Computed values

LiPbN (P63mc) by vdW-DF3-opt1 → mean atomic volume 17 Å³/atom
Na2GeS3 (Cmc21) by r2SCAN → mean atomic volume 25 Å³/atom